First-principles data

Formula, Symmetry, Functional, Result
cubic Zr4BN3, Pm-3m, PET-OMAD-S (machine-learned potential), unit-cell volume 98.54 Å³; number of formula units Z 1
α-titanium aluminum carbide 312, -, r2SCAN meta-GGA, unit cell volume (Z = 2) 152.3 Å³
monoclinic ZrNbSi2, P21/m, GGA-PBEsol, cell volume V 129.3 Å³; number of formula units Z 2
rhombohedral SrMgFe2Ti2(PO4)6, R3, r²SCAN+U, volume of the conventional unit cell (hexagonal axes) 1373 Å³; number of formula units Z 3
monoclinic IrRu7Ge2Si6, Pm, PET-OMat-S (machine-learned potential), unit-cell volume (16 atoms) 224.4 Å³; volume per atom 14.02 Å³
orthorhombic Ac2Te3S2, Cmmm, r2SCAN meta-GGA, unit cell volume 855.7 Å³; number of formula units Z 4; volume per atom 30.56 Å³
Zr6WPt, I4/mmm, HSE06 hybrid DFT, unit cell volume 330.4 Å³; number of atoms in the cell 16; volume per atom 20.65 Å³
hexagonal PdTi4N3, P63/mmc, r2SCAN meta-GGA, unit cell volume (Z = 2) 177.1 Å³; volume per atom 11.07 Å³
CsCuCl3, P63/mmc, GGA-PBEsol, cell volume V (Z = 2) 251.4 Å³
ScOs2Sb, Fm-3m, r2SCAN meta-GGA, cell volume 259.4 Å³; number of formula units Z 4; volume per atom 16.21 Å³
hexagonal Pt2Al3, P63/mmc, r2SCAN meta-GGA, unit cell volume (10 atoms) 169.7 Å³
monoclinic Fe3RhAs8, P2/m, r2SCAN meta-GGA, unit-cell volume (Z = 1) 189.5 Å³
tetragonal MnFe2Rh, I4/mmm, MACE-MPA-0 (machine-learned potential), volume of the unit cell (Z = 2) 100.5 Å³
Rh2NiIn4, I4/mmm, GGA-PBEsol, cell volume V 249.1 Å³; number of formula units Z 2
trigonal HfAgB, P-3m1, r2SCAN meta-GGA, unit cell volume (Z = 2) 88.26 Å³
monoclinic Zn4O(AsO4)2, P21/c, r2SCAN meta-GGA, conventional cell volume 716.4 Å³; number of formula units Z 4
trigonal MnThN2, P3121, r2SCAN meta-GGA, conventional cell volume (12 atoms) 172.1 Å³; volume per atom 14.34 Å³
CdGaSbTe, R3m, optB88-vdW, "volume of the unit cell (hexagonal axes, 12 atoms) 402.5 Å³"
hafnium indium carbide MAX phase, P63/mmc, BEEF-vdW, volume of the conventional unit cell (Z = 2) 143.0 Å³; volume per atom 17.87 Å³
tetragonal manganese dioxide, P42nm, PET-OMat-S (machine-learned potential), volume of the conventional unit cell (Z = 2) 58.59 Å³; volume per atom 9.765 Å³
tetragonal La2AsO2, I4/mmm, GGA-PBEsol, cell volume V 207.5 Å³; number of formula units Z 2
cubic Li7Sn, Im-3m, GGA-PBE, cell volume (Z = 2) 299.2 Å³
anhydrite-type sodium perchlorate, -, r2SCAN meta-GGA, volume of the unit cell (Z = 4) 316.6 Å³
InTaO4, C2/m, r2SCAN meta-GGA, conventional cell volume 341.7 Å³; number of atoms in the cell 24
monoclinic Ba3LaO4, C2/m, r2SCAN meta-GGA, cell volume (16 atoms) 319.0 Å³
tetragonal Li2HfZn3, P4/mmm, r²SCAN+SOC, unit-cell volume 92.36 Å³; number of formula units Z 1
tetragonal SrLi2O2, I41/amd, r2SCAN meta-GGA, unit cell volume 271.9 Å³; number of formula units Z 4; volume per atom 13.59 Å³
tetragonal CsTl(BF4)2, I-4m2, GGA-PBE, cell volume V 422.2 Å³; number of atoms in the cell 24
hexagonal Hf2Zr3Ir3N, P63/mcm, r2SCAN meta-GGA, volume of the unit cell 306.0 Å³; number of atoms in the cell 18
1T-PtSe2, P-3m1, PBE+D3(BJ), cell volume 59.45 Å³; number of atoms in the cell 3
trigonal WMoSe3S, P3m1, r²SCAN+rVV10, cell volume 239.8 Å³; number of formula units Z 2
B2 rhodium aluminide, -, r2SCAN meta-GGA, unit cell volume 26.40 Å³; number of atoms in the cell 2